| crystal | symmetry | system | method | remark | result | lab value |
|---|---|---|---|---|---|---|
| Ag$_{4}$Bi$_{2}$O$_{5}$ | Pnna | - | r²SCAN | - | E$_{hull}$ 6 meV atom⁻¹; cohesive energy per atom 3.42 eV/atom; crystallographic density D$_{x}$ 8.48 g/cm^3; formation enthalpy with spin-orbit coupling -0.598 eV/atom | - |
| Sr2TeI2 | P-3m1 | - | DD-PBE0 | - | calculated minimum direct energy gap 4.839 eV | - |
| a-Si$_{0.813}$N$_{0.187}$:H (9 at.% H, ρ = 2.413 g/cm³) | - | - | r²SCAN+rVV10 | a learned potential made the glass; this method failed its lab check; its conductivities tend to be low | diffuson thermal conductivity (Allen-Feldman) at 300 K 0.720 W/m-K; D$_{th}$ at 300 K 0.398 mm²/s | - |
| wurtzite GaN | - | substitutional boron impurity at the gallium site paired with a nitrogen-site vacancy | HSE06 | - | binding energy E$_{b}$ for E$_{F}$ at the VBM (positive means attraction) 1.53 eV; binding energy E$_{b}$ for E$_{F}$ at midgap (positive means attraction) 0.95 eV; binding energy E$_{b}$ for E$_{F}$ at the CBM (positive means attraction) 0.84 eV; binding energy E$_{b}$ for neutral defects (positive means attraction) 0.84 eV | - |
| Ba2SiSe3S | P21/m | - | r²SCAN+rVV10 | - | band gap pressure coefficient -14.2 meV/GPa; calculated band gap volume deformation potential 0.41 eV; calculated rate of change of the minimum vertical gap with the natural logarithm of volume 0.27 eV; bulk modulus 28.6 GPa | - |
| C$_{26}$H$_{26}$Br$_{2}$N$_{4}$O$_{2}$ | P$\bar{1}$ | - | r²SCAN+rVV10 | - | per-atom electron population of the occupied N(2p) states 3.4; N 2p-band center vs. VBM (occupied states) -4.87 eV; per-atom electron population of the occupied Br(4p) states 5.0; Br 4p-band center vs. VBM (occupied states) -2.56 eV | - |
| La$_{5}$Cu$_{4}$As$_{4}$O$_{4}$Cl$_{2}$ | I4/mmm | - | r²SCAN | - | hyperbolic spectral bandwidth Δ(ħω) 0.12 eV; mean ε2 over 800–2500 nm (interband only, no Drude term) 6.7 | - |
| CaGe(BO$_{3}$)$_{2}$ | R$\bar{3}$ | substitutional lithium impurity at the calcium site | r²SCAN with HSE06 band edges | further charges may be stable | E$_{ZPL}$ (electron capture, initial charge 0) 5.04 eV; structural relaxation energy after a defect of charge 0 captures an electron 1.45 eV; mean phonon energy ħω for electron capture at q = 0 89 meV; Huang–Rhys factor (lower bound) for electron capture in the 0 charge state 16.2; classical activation energy for non-radiative electron capture by a centre of charge 0 2.22 eV; peak photon energy emitted if electron capture by the 0 charge state is radiative 3.59 eV | - |
| InSb (110) with a LaCu$_{2}$ (10$\bar{1}$0) overlayer | - | - | r²SCAN+rVV10 | - | shortest distance across the interface 2.50 Å; dipole-induced potential shift at the interface -0.08 eV | - |
| ordered Cd$_{0.5}$Zn$_{0.5}$Se | P3m1 | (11$\bar{2}$0) surface, outermost layer CdZnSe$_{2}$, subsurface CdZnSe$_{2}$, from the bulk band edges | HSE06 | - | E$_{vac}$ − E$_{VBM}$ 6.1 eV | - |
| single-layer MoSSe (Se side down)/Pd (111) interface | - | - | r²SCAN+rVV10 | - | work of adhesion W$_{adh}$ for rigid separation 1.286 J/m2; interlayer distance 2.399 Å; WF of the contact 5.282 eV; sheet-induced vacuum level shift 0.186 eV | - |
| La$_{2}$Rh$_{3}$PdSn$_{2}$ | P3m1 | - | r²SCAN | - | per-atom electron population of the occupied Pd(4d) states 9.3; E$_{F}$-referenced center of mass of the occupied Pd 4d partial DOS -3.26 eV; per-atom electron population of the occupied Sn(5s) states 1.3; E$_{F}$-referenced center of mass of the occupied Sn 5s partial DOS -8.08 eV; per-atom electron population of the occupied Sn(5p) states 2.6; E$_{F}$-referenced center of mass of the occupied Sn 5p partial DOS -3.18 eV | - |
| Ce3CdAlS7 | P63 | at 300 K | r²SCAN | - | single-grain lattice thermal conductivity κ$_{l}$ (a axis, 100 nm grain) 0.87 W/m-K; κ$_{L}$ ∥ b (within one 100 nm grain) 0.87 W/m-K; intragrain lattice thermal conductivity along c for a grain size of 100 nm 1.2 W/m-K | - |
| LaMnIn4 | Pmma | - | r²SCAN | - | density of states at the Fermi level 0.33 per eV per atom | - |
| Cs2RbFeCl6 | Fm-3m | - | r²SCAN+U+rVV10 | - | E$_{f}$ -1.8 eV/atom | - |
| Gd$_{3}$Sc$_{2}$Al$_{3}$O$_{12}$ garnet | - | - | PBEsol, at the ground state's structure | - | estimated energy separation from the Ce³⁺ 5d state to the conduction band minimum 0.54 eV | - |
| LiAuSn | P6$_{3}$/mmc | - | r²SCAN | - | ε″ (interband, 3 eV) 11; ε″ (interband, 5 eV) 3.1 | - |
| AlVO$_{3}$ | P$\bar{1}$ | (0 1 0) surface, outermost layer O, subsurface Al | r²SCAN+U | - | V magnetic moment (topmost sites, within atomic spheres) 1.36 μ_B | - |
| Ca$_{2}$HfPt$_{7}$P$_{3}$ | I$\bar{4}$m2 | - | r²SCAN | - | Fermi-level DOS projected onto Ca 3d orbitals (per eV per Ca atom) 0.16; Fermi-level DOS projected onto Hf 5d orbitals (per eV per Hf atom) 0.18; Fermi-level DOS projected onto Pt 5d orbitals (per eV per Pt atom) 0.30; Fermi-level DOS projected onto P 3p orbitals (per eV per P atom) 0.30 | - |
| WC-type MoN | P-6m2 | - | r²SCAN | - | axial strain ε$_{a}$ (%) at a volume strain of 1% 0.38; percent c-axis strain at 1% volumetric strain 0.24 | - |
| P$_{2}$O$_{5}$ (100) with a MoSi$_{2}$ (101) overlayer, fit 2 | - | - | r²SCAN+rVV10 | - | shortest distance across the interface 2.64 Å; dipole-induced potential shift at the interface 0.301 eV | - |
| MgCd7SSe7 | P3m1 | -1.5% biaxial strain in the (0001) plane, other dimensions held | r²SCAN | - | calculated minimum direct energy gap 1.263 eV | - |
| Na$_{2}$U$_{2}$SiO$_{8}$F$_{2}$ | I4$_{1}$/amd | - | r²SCAN | - | max. polar LO freq. 1033 1/cm | - |
| Ti$_{2}$S$_{3}$ | R$\bar{3}$c | - | HSE06 | - | calculated band gap E$_{g}$ 0.0 eV | - |
| Tm2Si2O7 | C2/m | at 300 K | r²SCAN | - | lattice thermal conductivity κ$_{L}$ 9.0 W/m-K; κ$_{lat}$ without phonon-isotope scattering 9.1 W/m-K; polycrystalline lattice thermal conductivity (100 nm grain size) 5.3 W/m-K; lattice component of thermal diffusivity 4.0 mm²/s; isochoric heat capacity per unit volume 2.26 MJ/(m³ K); heat-capacity-weighted mean anharmonic linewidth relative to frequency (%) 1.7 | - |
| β-ZrSi | Cmcm | - | HSE06 | - | calculated band gap E$_{g}$ 0.0 eV | ZrSi (B27, Pnma): band gap = 0 eV (metallic, no gap) |
| ordered Mg$_{0.5}$Zn$_{0.5}$O | R$\bar{3}$m | substitutional gadolinium impurity at the zinc site | HSE06 | 4f levels left out | (+1/0) donor level above the valence band 4.45 eV; (+1/0) donor level below the conduction band 0.02 eV | - |
| film of Ba$_{2}$SnO$_{4}$ (001) on NdOCl (001) | - | - | r²SCAN+rVV10 with HSE06 band edges | 4f levels left out | VBO (Ba$_{2}$SnO$_{4}$ − NdOCl) 3.15 eV; CBO (Ba$_{2}$SnO$_{4}$ − NdOCl) 1.63 eV | - |
| Sn$_{3}$SeS$_{5}$ | R3 | - | rVV10 | - | lowest q = 0 optical phonon frequency ν$_{opt}$ (minus sign if imaginary) 64.45 1/cm | - |
| ZrTiSi (Zr fraction 0.5) | Pnma | random substitutional alloy | r²SCAN | - | heat of mixing 36.7 meV atom⁻¹; regular-solution interaction parameter 0.294 eV per shared site; crystallographic density D$_{x}$ 4.98 g/cm^3; volume expansion relative to Vegard's rule 0.8 % | - |
| Ag$_{3}$Au$_{2}$In | C2/c | - | r²SCAN | - | L* (CIELAB colour) 85; CIE a* 2; b* value 5; C* value in CIELAB color space 6 | - |
| CdZn2S3 | Cc | - | HSE06 | - | calculated band gap E$_{g}$ 2.8 eV | - |